Computed values

## ScGe (space group Cmcm)
DFT-r2SCAN results
S$_{11}$ at 0 K: 7.71 1/TPa
S$_{22}$ at 0 K: 4.80 1/TPa
S$_{33}$ at 0 K: 6.94 1/TPa
S$_{12}$ at 0 K: -1.08 1/TPa
S$_{13}$ at 0 K: -3.21 1/TPa
S$_{23}$ at 0 K: -0.17 1/TPa

## TiAl$_3$ (titanium trialuminide) (space group I4/mmm)
DFT-r2SCAN results
S$_{11}$ + S$_{12}$ at 0 K: 3.71 1/TPa
S$_{13}$ at 0 K: -0.84 1/TPa
S$_{33}$ at 0 K: 4.80 1/TPa